Computed values

formula & space group & method & result \\
\hline
Ca3TiAl2O9 & P-3m1 & GGA-PBEsol & cell volume (15 atoms) 159.1 Å³; volume per atom 10.61 Å³ \\
PtRu & R$\bar{3}$m & LDA & unit cell volume (hexagonal axes, Z = 3) 83.38 Å³; volume per atom 13.90 Å³ \\
LaGe & F-43m & r²SCAN & unit cell volume (Z = 4) 315.6 Å³; volume per atom 39.45 Å³ \\
Ni4Sn3Sb & Pmm2 & SevenNet-l3i5 (machine-learned potential) & unit cell volume 139.4 Å³; number of formula units Z 1 \\